Computed values

With SevenNet-0 (machine-learned potential), we obtain for Ag6 O6 Se1 in R$\bar{3}$ (remark: doubtful: it relaxed to a cell whose proportions differ from the given one's by over 8%) a conventional cell volume (hexagonal axes) of 572.9 Å³ and a number of atoms in the cell of 39. With DFT (r2SCAN), we obtain for As2 Cs1 Na3 Rb2 in R$\bar{3}$m a unit cell volume (hexagonal axes) of 917.3 Å³ and a number of formula units Z of 3. With DFT (r2SCAN), we obtain for Cr1 K2 Mn1 O4 in I$\bar{4}$ a unit-cell volume of 251.0 Å³ and a number of atoms in the cell of 16. Calculations on Be1 Cd1 Hg1 S3 in P3m1 with DFT (LDA) yield a unit-cell volume of 123.4 Å³, a number of atoms in the cell of 6 and a volume per atom of 20.56 Å³. With BLYP, we obtain for Pb5 S1 Se2 Te2 in Imm2 a cell volume of 703.3 Å³ and a number of formula units Z of 2. With PET-OMAD-S (machine-learned potential), we obtain for Al1 Cd1 Ga1 Te4 in I$\bar{4}$ a volume of the conventional unit cell of 441.6 Å³ and a number of atoms in the cell of 14. Calculations on B1 Fe1 H2 O10 P2 Sr1 in C2/c with r2SCAN+U yield a cell volume V of 721.5 Å³, a number of formula units Z of 4 and a volume per atom of 10.61 Å³. Calculations on Li2 O3 Sn1 in Cmmm with rigid-ion Morse (force field) yield a volume of the conventional unit cell (12 atoms) of 125.3 Å³ and a volume per atom of 10.44 Å³. With r2SCAN+rVV10, we obtain for La1 Rb1 Se4 Si1 in P2$_{1}$ a volume of the unit cell (14 atoms) of 418.0 Å³. Calculations on B1 ZrC with optB86b-vdW yield a volume of the unit cell (8 atoms) of 103.4 Å³. Calculations on BeInAl2SiN5 in P21 with hybrid DFT (HSE06) yield a conventional cell volume (20 atoms) of 206.6 Å³. With vdW-DF3-opt1, we obtain for KIn2Br3 in Immm a volume of the unit cell (12 atoms) of 414.4 Å³. Calculations on La3PdAl3Si2 in P-62m with DFT (LDA) yield a volume of the conventional unit cell (Z = 1) of 189.3 Å³. With DFT (r2SCAN), we obtain for N2 Sc1 Y1 in P$\bar{3}$m1 a cell volume (12 atoms) of 156.6 Å³. Calculations on SrGe2Br6 in P21/c with r2SCAN+rVV10 yield a cell volume V (18 atoms) of 599.4 Å³. With DFT (r2SCAN), we obtain for CsCl-type ScIr a unit cell volume (2 atoms) of 33.14 Å³.